Computed values

## potassium tetraselenoantimonate (space group R3c), hydrogen interstitial defect
r2SCAN+rVV10, against HSE06's band edges results
defect's deepest level, from the nearer band edge: 1.04 eV
defect's donor level, below the conduction-band bottom: 1.04 eV
interstitial hydrogen's acceptor level above the valence-band top: 1.43 eV